formula; symmetry; case; theory; remark; result
triclinic C10H7BrN2O2; P-1; -; r2SCAN+rVV10; -; "EFG tensor eigenvalue V_zz for Br 72.3 ×10²¹ V/m²; quadrupole asymmetry parameter for bromine 0.09; magnitude of C_Q(Br) 540 MHz; highest-frequency Br NQR line 270 MHz"
tetragonal Bi2HfNi4Sb2Zr2; I-42m; -; r2SCAN; -; "mean Bader effective charge Q_B of Hf 1.59 e; mean Bader effective charge Q_B of Zr 1.55 e; mean Bader effective charge Q_B of Ni -0.74 e; mean Bader effective charge Q_B of Bi -0.44 e; mean Bader effective charge Q_B of Sb -0.42 e"
cubic LaTe(100)/tetragonal K2MgH4(001); -; -; r2SCAN+rVV10; -; "shortest interatomic distance across the interface 2.37 Å; interfacial dipole 1.48 eV"
triclinic Ba2Na2O2S4U; P-1; O vacancy defect (Vac_O); r2SCAN with HSE06 band edges; further charges may be stable; free-to-bound emission linewidth at 300 K (hole capture in charge state 0) 0.42 eV